{"compound": "Na₃Ag₅Br₈", "space_group": "#166", "method": "r²SCAN+rVV10", "hole mass (in the ab plane) [m_e]": 0.69, "hole mass (along c) [m_e]": 0.70}